{"formula": "Sr3AlN3", "sg": "P21/c", "case": "(10-1) surface, ending in 2 Sr over SrAl", "xc": "r2SCAN meta-GGA", "empty surface states below conduction bottom [eV]": 1.76, "tensile surface stress averaged over directions [N/m]": 0.5}
{"formula": "O6 Pd1 Sr4", "sg": "R-3c, rhombohedral", "case": "(11-20) surface, terminated by 2 Sr, with 2 O beneath", "xc": "r2SCAN meta-GGA", "empty surface states below conduction bottom [eV]": 0.14, "tensile surface stress averaged over directions [N/m]": 0.7}
{"formula": "Ba5 Nb2 O10", "sg": "Cmc2_1, orthorhombic", "case": "(110) surface, terminated by a half-occupied layer of Ba4O2, with O beneath", "xc": "r2SCAN meta-GGA", "empty surface states below conduction bottom [eV]": 0.33, "tensile surface stress averaged over directions [N/m]": 0.6}